DFT results

[r2SCAN+rVV10] NbSiTe (P4/nmm, no. 129): occupied Te 5p band centre relative to E_F = -3.49 eV
[PBEsol] lutetium indium sulfide (LuIn₂S₄) (Imma, no. 74): polycrystalline transverse sound velocity = 1.558 km/s, Debye temperature Θ_D from the average sound velocity = 182.1 K
[r²SCAN] Y-Sc-Pd-Al compound YScPd₄Al₂ (P-6m2, no. 187): modulus of rigidity (G) = 38.9 GPa, Young's modulus E = 105 GPa, Poisson's ratio (μ) = 0.35, density = 7.14 g cm⁻³, inverse volume compressibility = 121 GPa, Ranganathan–Ostoja-Starzewski anisotropy index = 0.05
[HSE06] hafnium zirconium oxide (HfZr₃O₈) (P-1, no. 2): computed minimum direct band gap = 5.34 eV, computed band gap in the presence of spin-orbit coupling = 5.28 eV
[r2SCAN + spin-orbit coupling] Rh-Pd-Pt compound RhPd₄Pt₄ (I4/mmm, no. 139): μ₀M_spin = 0.40 T
[r²SCAN] Cu₂PdGeO₅ (P2/m, no. 10): density = 6.72 g cm⁻³, energy above the convex hull of competing phases = 34 meV per atom, N(E_F) = 0.03 per eV per atom
[r²SCAN] Pt5Si (C2/m): incompressibility = 199 GPa
[PBEsol] Cs₂PbSe₂O₈ (R-3m, no. 166) (remark: doubtful: two programs disagree under PBEsol): CBM effective mass = 0.64 m_0
[r²SCAN] calcium bismuth oxide (CaBi₂O₅) (Pbca, no. 61): Pugh's ratio B/G = 2.02, longitudinal wave velocity = 4.31 km/s, S-wave velocity V_S = 2.35 km/s, average speed of sound = 2.62 km/s, θ_D = 314 K, minimum lattice thermal conductivity κ_min = 0.81 W/m-K
[r²SCAN] Ba2ZnWO6 (Fm-3m): highest ν_NQR(O) = 0.577 MHz
[r²SCAN] amorphous Si4O5N2, Cl on O's site, mean over sites, Fermi level at the valence band's top, against Cl2 molecules and O2 molecules (remark: the same calculation in HSE06 failed its lab check in oxides; a learned potential made the glass): formation energy E^f[X^q] at q = +1 = 2.79 eV, formation energy E^f[X^q] at q = 0 = 5.03 eV, formation energy E^f[X^q] at q = -1 = 7.00 eV
[BEEF-vdW] HfNbCN (P3m1, no. 156): DOS near E_F (about ±0.4 eV) = 0.342 states/eV per atom